Simulation summary

crystal & symmetry & functional & remark & magnetic moment [μB per formula unit] \\
\hline
NaMnScTe3 & Cmcm & r2SCAN+rVV10 & - & 0.00 \\
LiCuO$_2$ & I4$_1$/a, #88 & r2SCAN+U & - & 0.00 \\
Li$_2$MnSiSe$_4$ & I$\bar{4}$2m, #121 & PBEsol+SOC & another spin order may be lower & 5.00 \\
BYF & C2/m, #12 & r2SCAN meta-GGA & - & 0.00 \\
Ti$_2$Co$_3$Ga & P$\bar{3}$m1, #164 & r2SCAN meta-GGA & - & 2.00 \\
iron palladium & R$\bar{3}$m, #166 & DFT (PBE) & - & 3.24 \\
MgBeMn2Te4 & Cm & r2SCAN50 & - & 0.00 \\
Zr$_5$Cd & P$\bar{6}$2m, #189 & r2SCAN meta-GGA & - & 0.00 \\
TiCo$_2$Pt & Fm$\bar{3}$m, #225 & r2SCAN meta-GGA & - & 2.8 \\
Tl2SnP2S6 & P-3 & rev-vdW-DF2 & - & 0.00 \\
Al2SeS & R3m & HSEsol & - & 0.00 \\
PtCoNi$_6$ & Pmm2, #25 & DFT-LDA & another spin order may be lower & 5.98 \\
Sc$_2$RuFeO$_6$ & R3, #146 & DFT (PBE) & another spin order may be lower & 3.97 \\
TiCoH$_3$ & Cmcm, #63 & r2SCAN meta-GGA & - & 0.00 \\
TmLa$_2$O$_4$I & P4/mmm, #123 & HSEsol & another spin order may be lower & 2.0 \\
Na2LiSn3N3 & Cmc21 & r2SCAN+rVV10 & - & 0.00 \\
La2GeBr2 & P-3m1 & r2SCAN+rVV10 & - & 0.00 \\
Hf$_2$MnCo & I4/mmm, #139 & RPBE & - & 0.19 \\
Ca$_3$Pd$_6$Ga$_2$ & Im$\bar{3}$m, #229 & r2SCAN meta-GGA & - & 0.00 \\
ZnSc$_2$O$_4$ & Fd$\bar{3}$m, #227 & r2SCAN meta-GGA & - & 0.00 \\
Fe$_2$PBr & P4mm, #99 & PBE+D3(BJ) & another spin order may be lower & 4.45 \\
matlockite-type calcium hydride bromide & - & HSE06+D3 & - & 0.00 \\
Ga$_4$As$_3$N & P$\bar{4}$3m, #215 & r2SCAN meta-GGA & - & 0.00 \\
Ni$_3$RuPt$_2$ & C2/m, #12 & r2SCAN meta-GGA & - & 4.3 \\